Calculated properties

Crystal  Method  Remark  Result
MoSeTe on PtS2  r2SCAN+rVV10 with HSE06 band edges  this method failed a lab check: barrier for holes  VBO (PtS2 − MoSeTe) -1.78 eV
1L-PtTeSe/1L-PtS2  r2SCAN+rVV10 with HSE06 band edges  this method failed a lab check: barrier for holes  VBO (PtS2 − PtTeSe) -1.25 eV